Simulation summary

Calculations on Hf$_{4}$Ca$_{4}$O$_{11}$ (space group Pm) with HSE06 with spin–orbit coupling yield a S$_{undoped}$(900 K) with DOS scattering of 389 μV/K.

Calculations on Fe2MnGa (space group Fm-3m) with r2SCAN0 (remark: in its own antiferromagnetic order) yield a net spin moment of 0.00 μB/atom.

With r²SCAN, we obtain for double half-Heusler InNi$_{2}$Ti$_{2}$Sb a hole effective mass in the ab plane of 1.4 m_0 and a hole effective mass along c of 1.5 m_0.

Calculations on C$_{32}$H$_{28}$Br$_{2}$N$_{8}$O$_{2}$ (space group P$\bar{1}$) with r2SCAN+rVV10 yield a calculated bandgap of 2.74 eV.

With r2SCAN+rVV10 shifted to the HSE06 gap, we obtain for AcSbBr$_{6}$ (space group C2/m) a refractive index extrapolated to infinite wavelength of 2.14, an ε$_{inf}$ of 4.58, a n at 589 nm of 2.28, a double refraction at long wavelengths of 0.102, a 589 nm birefringence of 0.152 and an Abbe number of 10.

With r2SCAN+rVV10, we obtain for P4/nmm LaOBr(001) on top of Im$\bar{3}$m Ta(110) (remark: this method missed its lab check) a static relative permittivity of the film normal to the interface of 11.1.

Calculations on S vacancy in Li2SrGeS4 (space group I-42m) with DD-RSH-CAM (remark: further charges may be stable) yield a (+2/+1) defect level above the top of the valence band of 1.59 eV, a (+2/+1) defect level below the bottom of the conduction band of 2.54 eV, a (+1/0) defect level above the top of the valence band of 1.73 eV and a (+1/0) defect level below the bottom of the conduction band of 2.40 eV.

Calculations on AlAgZr (space group P$\bar{6}$m2) with GGA-PBEsol yield a density of states within about 0.2 eV of the Fermi energy of 0.711 states/eV per atom, an average Fermi velocity of 3.527 10⁵ m/s, a Hill shear modulus of 61.10 GPa, an E$_{VRH}$ of 156.4 GPa, a single-crystal elastic constant C11 of 219.1 GPa and a single-crystal elastic constant C12 of 79.42 GPa.